Computed values

## mullite-type Mn₂O₅Sm
r²SCAN results
remark: 4f moments left out
largest atomic moment: 3.15 μB
magnetisation: 0.00 T
lead of parallel spins over the best other order: -27 meV per magnetic atom

## FeLaO₅Sn (P2₁/c)
r²SCAN+U+rVV10 results
largest atomic moment: 3.74 μB
magnetisation: 0.00 T
lead of parallel spins over the best other order: -11 meV per magnetic atom

## Co₃Ta (P6₃/mmc)
r²SCAN results
largest atomic moment: 0.90 μB
magnetisation: 0.45 T
size of the spin polarisation at Fermi level: 93 %
lead of parallel spins over the best other order: 7 meV per magnetic atom

## CaCu₂F₈Pb (P4/mcc)
r²SCAN+U results
remark: the magnetic order is undecided
largest atomic moment: 0.79 μB
magnetisation: 0.00 T
lead of parallel spins over the best other order: -1 meV per magnetic atom

## NbWO5 (P2/m)
r²SCAN+U results
largest atomic moment: 0.55 μB
magnetisation: 0.00 T
size of the spin polarisation at Fermi level: 0.00 %
lead of parallel spins over the best other order: -6.5 meV per magnetic atom

## Ga₄Mo (Cmmm)
r²SCAN results
remark: the magnetic order is undecided
largest atomic moment: 0.19 μB
magnetisation: 0.00 T
size of the spin polarisation at Fermi level: 0.00 %
lead of parallel spins over the best other order: -1.5 meV per magnetic atom

## BiNi₂Si₂Ti (Pmmm)
r²SCAN results
remark: the magnetic order is undecided
largest atomic moment: 0.14 μB
magnetisation: 0.03 T
size of the spin polarisation at Fermi level: 13 %
lead of parallel spins over the best other order: 1 meV per magnetic atom

## β-FeMoO₄
r²SCAN+U+rVV10 results
largest atomic moment: 3.45 μB
magnetisation: 0.00 T
lead of parallel spins over the best other order: -1 meV per magnetic atom